First-principles data

Q: What does HSE06 give for La2CoGe (R3m)?
A: The conventional cell volume (hexagonal axes, 12 atoms) is 359.2 Å³.

Task: estimate the PBE result for CdInGaO$_{4}$ (Imma).
Answer: unit cell volume 369.5 Å³ and number of atoms in the cell 28

Task: estimate the LDA result for SnPbSi$_{2}$O$_{8}$ (P2/m).
Answer: unit-cell volume 121.1 Å³ and number of atoms in the cell 12

Task: estimate the r2SCAN0+SOC result for NaIH6 (R-3m).
Answer: unit cell volume (hexagonal axes, Z = 3) 446.7 Å³

Task: estimate the r2SCAN+rVV10 result for SiO2 (Cmc21).
Answer: conventional cell volume 576.7 Å³, number of atoms in the cell 36 and volume per atom 16.02 Å³

Q: What does r2SCAN give for NbNi9Ge2 (P4/mmm)?
A: The volume of the unit cell (Z = 1) is 136.4 Å³ and the volume per atom is 11.37 Å³.

Q: What does PBEsol give for Ni2In-type MnFeGe (P6$_{3}$/mmc)?
A: The conventional cell volume is 70.15 Å³ and the number of formula units Z is 2.

Q: What does PBEsol give for Ni$_{2}$Cu$_{2}$Al$_{2}$In (Amm2)?
A: The cell volume is 364.5 Å³ and the number of atoms in the cell is 28.

Q: What does r2SCAN give for HfPtZn (P$\bar{6}$2m)?
A: The unit-cell volume is 153.4 Å³, the number of formula units Z is 3 and the volume per atom is 17.04 Å³.

Task: estimate the SevenNet-l3i5 (machine-learned potential) result for Ru$_{3}$Sb (Pm$\bar{3}$m).
Answer: volume of the conventional unit cell 60.84 Å³ and number of atoms in the cell 4

Q: What does r2SCAN+rVV10 give for ZnGa2O2 (Pnnm)?
A: The volume of the unit cell (Z = 2) is 141.9 Å³.

Task: estimate the r2SCAN result for PtSbS (P2$_{1}$3).
Answer: unit cell volume 243.5 Å³ and number of formula units Z 4

Q: What does CAM-B3LYP+SOC give for BaSrCa2Sn2 (Pmn21)?
A: The unit cell volume is 439.1 Å³ and the number of atoms in the cell is 12.

Task: estimate the PBE result for TiC$_{2}$O$_{6}$ (C222).
Answer: conventional cell volume (18 atoms) 209.0 Å³

Task: estimate the HSE06 result for Ca$_{2}$V$_{2}$O$_{7}$ (P$\bar{1}$).
Answer: volume of the conventional unit cell (22 atoms) 292.2 Å³

Q: What does PBE give for WSi$_{2}$ (Fm$\bar{3}$m)?
A: The unit cell volume (12 atoms) is 204.8 Å³.

Q: What does PBEsol give for Rb$_{2}$Li$_{2}$SeTe (P4mm)?
A: The unit-cell volume is 171.7 Å³ and the number of formula units Z is 1.

Task: estimate the MS1 result for β-Y$_{2}$NCl$_{3}$.
Answer: volume of the unit cell (Z = 4) 579.1 Å³ and volume per atom 24.13 Å³

Task: estimate the SevenNet-l3i5 (machine-learned potential) result for MnIr$_{2}$NiAl$_{4}$ (Cmmm).
Answer: volume of the conventional unit cell 427.4 Å³ and number of formula units Z 4

Q: What does mBEEF give for Ti$_{2}$TaZrN$_{4}$ (I4/mmm)?
A: The cell volume is 166.2 Å³ and the number of atoms in the cell is 16.

Task: estimate the r2SCAN result for CuSi$_{2}$O$_{5}$ (Pnnm).
Answer: unit cell volume 434.2 Å³ and number of formula units Z 4

Q: What does PET-MAD-S 1.6 (machine-learned potential) give for BeF$_{2}$ (Fm$\bar{3}$m)?
A: The unit cell volume is 92.61 Å³ and the number of atoms in the cell is 12.

Q: What does r2SCAN give for CaY$_{2}$Pt$_{3}$ (P4/mmm)?
A: The volume of the unit cell (6 atoms) is 127.1 Å³ and the volume per atom is 21.18 Å³.

Q: What does PET-OMat-S (machine-learned potential) give for Lu2S2Te (P-3m1)?
A: The cell volume V is 126.6 Å³, the number of atoms in the cell is 5 and the volume per atom is 25.32 Å³.